With r2SCAN+rVV10, we obtain for Rb2ZnI4 (rubidium zinc iodide) in P2_1/m an elastic constant (C44) of 5.8 GPa, an elastic constant (C55) of 7.8 GPa, an elastic constant (C66) of 1.4 GPa, an elastic constant (C15) of -5.2 GPa, an elastic constant (C25) of 0.6 GPa and an elastic constant (C35) of 3.1 GPa.
Calculations on La2ZnMnO6 (lanthanum zinc manganese oxide) in C2/m with r2SCAN+U yield an elastic constant (C44) of 50.7 GPa, an elastic constant (C55) of 79.0 GPa, an elastic constant (C66) of 25.9 GPa, an elastic constant (C15) of -19.0 GPa, an elastic constant (C25) of -3.0 GPa and an elastic constant (C35) of -12.9 GPa.
Calculations on intermetallic TiNb2Ir in Ama2 with r²SCAN yield an elastic constant (C44) of 131 GPa, an elastic constant (C55) of 75.8 GPa and an elastic constant (C66) of 75.1 GPa.
Calculations on intermetallic FeCoPd4 in C2/m with r²SCAN yield an elastic constant (C44) of 59.2 GPa, an elastic constant (C55) of 67.2 GPa, an elastic constant (C66) of 76.0 GPa, an elastic constant (C15) of 27.0 GPa, an elastic constant (C25) of -40.6 GPa and an elastic constant (C35) of 7.4 GPa.